Calculated properties

We ran DFT-r2SCAN on tetragonal Nb5MoSb2 (P-4m2, No. 115) and found that its mean atomic volume is 18.0 Å³ per atom.
We ran DFT-r2SCAN on K2BiF5 (Pnma) and found that its vibrational free energy at 50 K is 34 meV per atom, its vibrational free energy at 100 K is 30 meV per atom, its vibrational free energy at 200 K is 11 meV per atom, its vibrational free energy at 298 K is -18 meV per atom, its vibrational free energy at 600 K is -150 meV per atom and its vibrational free energy at 1000 K is -384 meV per atom.
We ran DFT-r2SCAN on rhombohedral RbCeON (R3m, No. 160) and found that its per-atom electron population of the occupied O(2p) states is 4.9, its occupied O 2p band centre relative to the VBM is -2.39 eV, its per-atom electron population of the occupied N(2p) states is 4.0 and its occupied N 2p band centre relative to the VBM is -0.65 eV.
When Ca replacing Al in alpha-alumina (R-3c, No. 167) is calculated with DFT-HSE06 (remark: shallow levels aren't counted), the highest charge state in which the defect is stable is 2 e and the lowest stable net charge is -1 e.
When CuAuNb2S4 (P-3m1) is calculated with DFT-r2SCAN, the shear modulus μ is 42.3 GPa, the elastic modulus is 113 GPa, the Poisson ratio (ν) is 0.33, the density is 6.49 g/cm^3, the bulk modulus of elasticity is 101 GPa and the universal anisotropy is 3.9.
We ran DFT-r2SCAN on a monoclinic Hf2V2C3(1 0 1) slab (C2/m, No. 12) and found that its surface energy σ is 2.38 J m⁻².
We ran r2SCAN+U on an orthorhombic Al2V3SiO8(1 0 0) slab (Amm2, No. 38) and found that its surface energy σ is 1.90 J m⁻².
We ran r2SCAN+U shifted to the HSE06 gap on monoclinic NH4NiGa2(PO4)3·2H2O (C2/c, No. 15) and found that its zero-frequency electronic refractive index is 1.60, its high-frequency dielectric constant is 2.56, its refractive index at 589 nm is 1.61, its birefringence in the long-wavelength limit is 0.036, its birefringence value (Δn) at λ = 589 nm is 0.038 and its Abbe value is 73.
We ran DFT-r2SCAN on the Ca 2p core level of Sr3CaO4 (Cmmm) (reference: calcium, in space group 225) and found that its binding energy below the valence band edge is 344.21 eV, its core-level shift (CLS) is -1.99 eV, its initial-state CLS is -4.43 eV and its final-state relaxation component of ΔBE is 2.43 eV.
We ran DFT-r2SCAN on monoclinic Rb2KHoF6 (P2_1/c, No. 14) and found that its vibrational free energy at 50 K is 32 meV per atom, its vibrational free energy at 100 K is 27 meV per atom, its vibrational free energy at 200 K is 5 meV per atom, its vibrational free energy at 298 K is -28 meV per atom, its vibrational free energy at 600 K is -170 meV per atom and its vibrational free energy at 1000 K is -418 meV per atom.
When hexagonal CsLa2Y2Te5 (P6_3/mmc, No. 194) is calculated with r2SCAN+rVV10, the density is 5.88 g/cm^3, the signed distance to the hull of all other phases (positive above) is 6 meV per atom, the cohesive energy of the solid is 4.76 eV/atom and the DOS at E_F is 0.47 per eV per atom.
When monoclinic Ag3Sc(AsO4)2 (C2/m, No. 12) is calculated with r2SCAN shifted to the HSE06 gap, the photon energy hν at the 1 per micron onset of direct absorption is 3.60 eV, the computed onset–gap separation (E_onset − E_gap) is 0.96 eV, the photon energy hν at the 10 per micron onset of direct absorption is 4.68 eV, the α_direct at λ = 589 nm is 0.00 per μm and the ideal solar cell efficiency η (thickness L = 0.5 μm, direct absorption) is 1.7 %.
We ran r2SCAN+U on monoclinic Ti5TaO12 (C2/m, No. 12) (remark: has imaginary modes; may be too low, without LO-TO splitting) and found that its highest phonon frequency ω_max is 841 1/cm.
We ran r2SCAN+rVV10 on triclinic C20H20CdN2O8 (P-1, No. 2) and found that its elastic stiffness C45 is -5.4 GPa, its elastic stiffness C46 is -1.5 GPa and its elastic stiffness C56 is -0.4 GPa.
When a tetragonal lanthanum dicarbide(1 1 0) slab is calculated with DFT-r2SCAN, the work function φ is 2.20 eV.
We ran DFT-r2SCAN on a-Sn19.1Zn10.3Ge7.4O63.2 (remark: a learned potential made the glass) and found that its static k value is 13.009.